Computed values

crystal & symmetry & functional & result \\
\hline
Pd8BiAs2 & P-1 & r2SCAN & palladium 4d occupation number per atom 9.3; occupied Pd 4d band center relative to the Fermi level -2.92 eV; bismuth 6s occupation number per atom 1.7; occupied Bi 6s band center relative to the Fermi level -11.35 eV; bismuth 6p occupation number per atom 3.1; occupied Bi 6p band center relative to the Fermi level -4.09 eV \\
La8SnSb5 & I-4 & r2SCAN+rVV10 & tin 5p occupation number per atom 2.9; occupied Sn 5p band center relative to the Fermi level -1.55 eV; antimony 5s occupation number per atom 1.5; occupied Sb 5s band center relative to the Fermi level -9.29 eV; antimony 5p occupation number per atom 3.6; occupied Sb 5p band center relative to the Fermi level -2.58 eV \\
Cs3AgCd2F9 & P-3m1 & r2SCAN & fluorine 2p occupation number per atom 5.8; occupied F 2p band center relative to the Fermi level -3.01 eV \\
TlBa3IrO6 & R-3c & r2SCAN & iridium 5d occupation number per atom 6.9; mean energy of the filled iridium 5d states measured from the valence band edge -2.74 eV; oxygen 2p occupation number per atom 5.0; mean energy of the filled oxygen 2p states measured from the valence band edge -3.49 eV \\
TlSn2VF8 & P-1 & r2SCAN+U & thallium 6s occupation number per atom 1.9; mean energy of the filled thallium 6s states measured from the valence band edge -3.65 eV; thallium 6p occupation number per atom 0.6; mean energy of the filled thallium 6p states measured from the valence band edge -3.47 eV; tin 5s occupation number per atom 1.6; mean energy of the filled tin 5s states measured from the valence band edge -3.71 eV \\
LaPdGa2 & Cmmm & r2SCAN & gallium 4s occupation number per atom 1.1; occupied Ga 4s band center relative to the Fermi level -6.44 eV; gallium 4p occupation number per atom 2.1; occupied Ga 4p band center relative to the Fermi level -2.39 eV \\
Sb3AsTe3 & R-3m & r2SCAN+rVV10 & arsenic 4p occupation number per atom 3.3; occupied As 4p band center relative to the Fermi level -3.51 eV; tellurium 5s occupation number per atom 1.9; occupied Te 5s band center relative to the Fermi level -11.84 eV; tellurium 5p occupation number per atom 4.2; occupied Te 5p band center relative to the Fermi level -3.39 eV \\
ScNiP & P21/m & r2SCAN & scandium 3d occupation number per atom 2.0; occupied Sc 3d band center relative to the Fermi level -3.04 eV; nickel 3d occupation number per atom 8.9; occupied Ni 3d band center relative to the Fermi level -2.40 eV; phosphorus 3p occupation number per atom 4.0; occupied P 3p band center relative to the Fermi level -4.72 eV \\
ordered Ba0.5Ca0.5F2 & I41/amd & r2SCAN & barium 5p occupation number per atom 5.9; mean energy of the filled barium 5p states measured from the valence band edge -8.17 eV; fluorine 2p occupation number per atom 5.8; mean energy of the filled fluorine 2p states measured from the valence band edge -1.02 eV \\
ScNiB4 & Pbam & r2SCAN & scandium 3d occupation number per atom 1.8; occupied Sc 3d band center relative to the Fermi level -3.67 eV; nickel 3d occupation number per atom 8.6; occupied Ni 3d band center relative to the Fermi level -3.15 eV; boron 2p occupation number per atom 2.6; occupied B 2p band center relative to the Fermi level -5.09 eV \\
Zr2CoBi & P21/m & r2SCAN & bismuth 6p occupation number per atom 3.7; occupied Bi 6p band center relative to the Fermi level -3.42 eV \\
C18H20N2S2 & P-1 & r2SCAN+rVV10 & sulfur 3p occupation number per atom 3.9; mean energy of the filled sulfur 3p states measured from the valence band edge -3.04 eV \\
Pt4CuZn5 & P4/mmm & r2SCAN & platinum 5d occupation number per atom 9.3; occupied Pt 5d band center relative to the Fermi level -3.47 eV; copper 3d occupation number per atom 9.8; occupied Cu 3d band center relative to the Fermi level -3.45 eV; zinc 3d occupation number per atom 10; occupied Zn 3d band center relative to the Fermi level -7.54 eV \\
RbTi5Se8 & C2/m & r2SCAN & rubidium 4p occupation number per atom 6.0; occupied Rb 4p band center relative to the Fermi level -12.12 eV; titanium 3d occupation number per atom 2.8; occupied Ti 3d band center relative to the Fermi level -2.57 eV; selenium 4p occupation number per atom 4.7; occupied Se 4p band center relative to the Fermi level -3.65 eV \\
Fe6GaGe & P4/mmm & r2SCAN & germanium 4s occupation number per atom 1.5; occupied Ge 4s band center relative to the Fermi level -10.14 eV; germanium 4p occupation number per atom 3.4; occupied Ge 4p band center relative to the Fermi level -4.64 eV \\
Y5RuSn2 & Pnma & r2SCAN & tin 5p occupation number per atom 3.3; occupied Sn 5p band center relative to the Fermi level -2.03 eV \\
Ge3(BF4)F5 & P21/c & r2SCAN+rVV10 & germanium 4s occupation number per atom 1.7; mean energy of the filled germanium 4s states measured from the valence band edge -3.48 eV; germanium 4p occupation number per atom 0.9; mean energy of the filled germanium 4p states measured from the valence band edge -3.42 eV; boron 2p occupation number per atom 0.8; mean energy of the filled boron 2p states measured from the valence band edge -5.80 eV \\
Ag4GaAl7 & P-3m1 & r2SCAN & aluminum 3p occupation number per atom 2.2; occupied Al 3p band center relative to the Fermi level -4.32 eV \\
HoYNBr3 & C2/m & r2SCAN+rVV10 & bromine 4p occupation number per atom 5.3; mean energy of the filled bromine 4p states measured from the valence band edge -2.60 eV \\
Pd15Zn4Sb & P4/mmm & r2SCAN & antimony 5p occupation number per atom 3.0; occupied Sb 5p band center relative to the Fermi level -4.87 eV \\
Y4Ga3 & R-3 & r2SCAN & yttrium 4d occupation number per atom 2.0; occupied Y 4d band center relative to the Fermi level -1.75 eV; gallium 4s occupation number per atom 1.2; occupied Ga 4s band center relative to the Fermi level -6.17 eV; gallium 4p occupation number per atom 2.3; occupied Ga 4p band center relative to the Fermi level -1.67 eV \\
Zn4InAs3 & R-3m & r2SCAN & zinc 3d occupation number per atom 10; occupied Zn 3d band center relative to the Fermi level -7.80 eV; indium 5s occupation number per atom 1.8; occupied In 5s band center relative to the Fermi level -3.83 eV; indium 5p occupation number per atom 1.1; arsenic 4s occupation number per atom 1.8 \\
YSc2In & Immm & r2SCAN & yttrium 4d occupation number per atom 2.2; occupied Y 4d band center relative to the Fermi level -1.32 eV; scandium 3d occupation number per atom 1.8; occupied Sc 3d band center relative to the Fermi level -0.92 eV; indium 5s occupation number per atom 1.2; occupied In 5s band center relative to the Fermi level -5.83 eV \\
Na2AgCeBr6 & C2 & r2SCAN+U & silver 4d occupation number per atom 9.9; mean energy of the filled silver 4d states measured from the valence band edge -2.43 eV; cerium 5d occupation number per atom 1.6; cerium 4f occupation number per atom 1.2; mean energy of the filled cerium 4f states measured from the valence band edge -0.12 eV; bromine 4p occupation number per atom 5.5 \\